Calculated properties

With r²SCAN, we obtain for Ta3MoMn2 (P4/mmm) a reflectance (450 nm) of 59 %, a reflectance (550 nm) of 59 %, a reflectance (633 nm) of 58 % and a reflectance (650 nm) of 58 %.

Calculations on C12H14N2O6S (C2/c) with r²SCAN+rVV10 yield an electron mass (along c) of 2.0 m_e, an electron mass (along b) of 4.9 m_e and an electron mass (normal to the bc plane) of 16 m_e.

Calculations on Cd2Sn2AsP3 (C2) with HSE06 + spin-orbit coupling yield a undoped Seebeck coefficient (best conducting, 600 K) of -559 μV/K, a undoped Seebeck coefficient (best conducting, 900 K) of -358 μV/K, a undoped Seebeck coefficient (second, 600 K) of -576 μV/K, a undoped Seebeck coefficient (second, 900 K) of -364 μV/K, a undoped Seebeck coefficient (third, 600 K) of -590 μV/K and a undoped Seebeck coefficient (third, 900 K) of -369 μV/K.

Calculations on Tl2CrCl6 (Fm-3m) with r²SCAN yield a mean field temperature of 251 K, a Curie Weiss temperature of 251 K and a magnon bandwidth of 84 meV.

Calculations on Pb replacing Al (Pb(Al)) (site 1 of 3) in Ag4Al3 (I4mm) (substitution level 1/15) with LDA (remark: doubtful: it includes the strain energy of another functional's geometry) yield a substitution energy of 0.90 eV.

Calculations on a dilute Cu impurity in α-Hf with r²SCAN (remark: it replaces Hf) yield a heat of solution from its element of 0.70 eV, a heat of solution at saturation of 1.16 eV and a change of volume of -10.7 Å³ per solute atom.

With r²SCAN, we obtain for Pr3Si2S8Cl (C2/c) (remark: 4f levels left out) an energy above hull of 0.0 meV/atom and a density of 3.84 g/cm³. Experiment gives it a density of 3.972 g/cm³ (monoclinic, calculated from X-ray cell).

With r²SCAN, we obtain for Ag2MgGeS4 (I-4) an elastic constant (C16) of 0.2 GPa.